First-principles data

compound, space group, theory, result
Y3MgCu2, P4/mmm, r2SCAN meta-GGA, unscreened Drude ħω_p 3.90 eV; smallest eigenvalue of the unscreened plasma frequency tensor 3.19 eV; lowest plasmon energy 11.99 eV; −Re(ε)/Im(ε) at a wavelength of 633 nm 0.42; percentage of solar radiation absorbed by an opaque slab 40 %; luminous transmittance T_lum for a 10 nm thin film 37 %
Ag6 Mg1 Y2, "C2/m, no. 12", r2SCAN meta-GGA, unscreened Drude ħω_p 4.15 eV; smallest eigenvalue of the unscreened plasma frequency tensor 3.92 eV; lowest plasmon energy 10.58 eV; −Re(ε)/Im(ε) at a wavelength of 633 nm 0.09; percentage of solar radiation absorbed by an opaque slab 40 %; luminous transmittance T_lum for a 10 nm thin film 34 %
Cr1 Fe1 Ge1 Mn1, "F-43m, no. 216", r2SCAN meta-GGA, unscreened Drude ħω_p 3.26 eV; lowest plasmon energy 19.54 eV; percentage of solar radiation absorbed by an opaque slab 53 %; luminous transmittance T_lum for a 10 nm thin film 18 %; interband ε2 averaged over 800–2500 nm 12
Sr3Ni4Cu2P6, Immm, r2SCAN meta-GGA, unscreened Drude ħω_p 3.81 eV; smallest eigenvalue of the unscreened plasma frequency tensor 2.95 eV; lowest plasmon energy 16.30 eV; −Re(ε)/Im(ε) at a wavelength of 633 nm 0.21; percentage of solar radiation absorbed by an opaque slab 45 %; luminous transmittance T_lum for a 10 nm thin film 51 %
Mn1 Nb2 W1, "P4/mmm, no. 123", r2SCAN meta-GGA, unscreened Drude ħω_p 4.66 eV; smallest eigenvalue of the unscreened plasma frequency tensor 3.26 eV; lowest plasmon energy 21.45 eV; −Re(ε)/Im(ε) at a wavelength of 633 nm 0.14; percentage of solar radiation absorbed by an opaque slab 36 %; luminous transmittance T_lum for a 10 nm thin film 16 %
Al4 Ba1 Mg8, "I4/mmm, no. 139", r2SCAN meta-GGA, unscreened Drude ħω_p 4.86 eV; smallest eigenvalue of the unscreened plasma frequency tensor 3.95 eV; lowest plasmon energy 11.55 eV; −Re(ε)/Im(ε) at a wavelength of 633 nm 0.95; percentage of solar radiation absorbed by an opaque slab 23 %; luminous transmittance T_lum for a 10 nm thin film 17 %
Mg4 Nb1 Pt5, "P4/mmm, no. 123", r2SCAN meta-GGA, unscreened Drude ħω_p 5.71 eV; smallest eigenvalue of the unscreened plasma frequency tensor 5.28 eV; lowest plasmon energy 16.16 eV; −Re(ε)/Im(ε) at a wavelength of 633 nm 0.54; percentage of solar radiation absorbed by an opaque slab 32 %; luminous transmittance T_lum for a 10 nm thin film 27 %
Au2 Ga2 Sr1 Zn1, "P-3m1, no. 164", r2SCAN meta-GGA, unscreened Drude ħω_p 5.87 eV; smallest eigenvalue of the unscreened plasma frequency tensor 2.10 eV; lowest plasmon energy 12.20 eV; −Re(ε)/Im(ε) at a wavelength of 633 nm 0.06; percentage of solar radiation absorbed by an opaque slab 36 %; luminous transmittance T_lum for a 10 nm thin film 22 %
I1 La4 Rh2, "R-3m, no. 166", r2SCAN+rVV10, unscreened Drude ħω_p 2.53 eV; smallest eigenvalue of the unscreened plasma frequency tensor 1.82 eV; lowest plasmon energy 10.00 eV; percentage of solar radiation absorbed by an opaque slab 51 %; luminous transmittance T_lum for a 10 nm thin film 39 %; spectral width of the hyperbolic regime 0.00 eV
CrFe2Zn, Cmm2, r2SCAN meta-GGA, unscreened Drude ħω_p 4.14 eV; smallest eigenvalue of the unscreened plasma frequency tensor 2.62 eV; lowest plasmon energy 16.08 eV; −Re(ε)/Im(ε) at a wavelength of 633 nm 0.08; percentage of solar radiation absorbed by an opaque slab 37 %; luminous transmittance T_lum for a 10 nm thin film 18 %
Hf3 Sn2 Zr2, "C2/m, no. 12", r2SCAN meta-GGA, unscreened Drude ħω_p 2.45 eV; smallest eigenvalue of the unscreened plasma frequency tensor 2.19 eV; lowest plasmon energy 16.58 eV; percentage of solar radiation absorbed by an opaque slab 44 %; luminous transmittance T_lum for a 10 nm thin film 24 %; spectral width of the hyperbolic regime 0.00 eV
B2 C1 Gd1 Rh2, "I4/mmm, no. 139", r2SCAN meta-GGA, unscreened Drude ħω_p 4.63 eV; smallest eigenvalue of the unscreened plasma frequency tensor 4.18 eV; lowest plasmon energy 14.74 eV; percentage of solar radiation absorbed by an opaque slab 45 %; luminous transmittance T_lum for a 10 nm thin film 24 %; spectral width of the hyperbolic regime 0.00 eV
SrNi2Sn2, Fddd, r2SCAN meta-GGA, unscreened Drude ħω_p 3.35 eV; smallest eigenvalue of the unscreened plasma frequency tensor 3.11 eV; lowest plasmon energy 12.53 eV; −Re(ε)/Im(ε) at a wavelength of 633 nm 0.35; percentage of solar radiation absorbed by an opaque slab 44 %; luminous transmittance T_lum for a 10 nm thin film 44 %